First-principles data

When a C-on-P substitution in Sr2ZnSbP (P2_1/m) (under the most favorable growth conditions for the defect) is calculated with r²SCAN+rVV10 with HSE06 band edges, the formation energy with the Fermi level at midgap is 2.47 eV.

When a Mg interstitial in rutile titanium dioxide (P4_2/mnm) (under the most favorable growth conditions for the defect) is calculated with r²SCAN with HSE06 band edges (remark: further charges may be stable), the formation energy with the Fermi level at midgap is -0.93 eV.

We ran r²SCAN with HSE06 band edges on an Er-on-Ga substitution in GaAl7N8 (Cm) (under the most favorable growth conditions for the defect) and found that its formation energy with the Fermi level at midgap is 2.00 eV.

We ran r²SCAN with HSE06 band edges on Mg on Zn's site in Mg3ZnO4 (Cmmm) (in the growth that favours it most) (remark: Its formation energy is below zero at every Fermi level, so either the crystal takes up this defect in bulk, or a competing phase that would limit it isn't listed) and found that its formation energy with the Fermi level at midgap is -0.29 eV.